Simulation summary

Formula  Symmetry  System  measured  Method  Remark  Result
Lu2Zn17  No. 166  -  -  r²SCAN  -  resistivity–mean free path product along the worst axis 20.1 ×10⁻¹⁶ Ω m²
AgRbTe3Ti  No. 11  -  -  r²SCAN+rVV10  -  Rb 4p orbital occupancy per atom 6.0; band center ε_4p − E_VBM of occupied Rb states -11.86 eV; Ag 4d orbital occupancy per atom 9.8; band center ε_4d − E_VBM of occupied Ag states -4.83 eV; Ti 3d orbital occupancy per atom 2.7; band center ε_3d − E_VBM of occupied Ti states -2.38 eV
sellaite (magnesium fluoride)  -  oxygen atom occupying a fluorine lattice site (O_F)  -  HSE  -  (3+/2+) defect level above the top of the valence band 0.26 eV; (3+/2+) defect level below the bottom of the conduction band 9.21 eV; (2+/+) defect level above the top of the valence band 0.37 eV; (2+/+) defect level below the bottom of the conduction band 9.10 eV; (+/0) defect level above the top of the valence band 1.11 eV; (+/0) defect level below the bottom of the conduction band 8.37 eV
La2AuZn3  Pmm2  -  -  r²SCAN+SOC  -  D(E) averaged from about 0.4 eV below to about 0.4 eV above E_F 0.774 states/eV per atom
Ag2F4MoO2  No. 12  -  -  r²SCAN+rVV10  has imaginary modes; without LO-TO splitting  highest Γ-point phonon frequency 866 cm⁻¹
AlHfMo  No. 62  -  -  r²SCAN  -  atomic volume 17.6 Å³ per atom
glassy Si2N2O  -  antimony atom occupying a silicon site (Sb_Si)  -  HSE  this method failed its lab check in oxides; a learned potential made the glass  standard deviation of the (+1/0) trap level above E_V among sites 0.56 eV; standard deviation of the (0/-1) trap level above E_V among sites 0.44 eV; standard deviation of the (+1/-1) trap level above E_V among sites 0.48 eV
Ge3MgRh4Sr2  No. 115  -  -  r²SCAN  metallic, and in good metals electrons carry most of the heat  B/G ratio 2.46; longitudinal acoustic velocity 4.82 km s⁻¹; transverse speed of sound 2.47 km s⁻¹; average acoustic velocity 2.77 km s⁻¹; T_Debye 309 K; minimum phonon thermal conductivity 0.76 W/(m·K)
Fe2Ir  No. 63  -  -  r²SCAN  -  bulk elastic modulus 221 GPa
NiAs-type MnSb  P63/mmc  -  formation enthalpy = -27.2 kJ/mol (hexagonal, 298 K)  r²SCAN  -  formation energy per atom -0.23 eV atom⁻¹
In4BP4Sb  Imm2  -  -  MACE-MPA-0 (machine-learned potential)  -  lowest optical phonon frequency at Γ (imaginary shown as negative) -50.95 cm⁻¹
Ba2Pt4ScSn3  No. 115  -  -  r²SCAN  -  Sn 5s orbital occupancy per atom 1.5; occupied Sn 5s band center relative to the Fermi level -7.66 eV; Sn 5p orbital occupancy per atom 3.0; occupied Sn 5p band center relative to the Fermi level -3.06 eV